Simulation summary

1. Ti3SnC in Pm-3m: DFT-r2SCAN energy of formation -0.65 eV/atom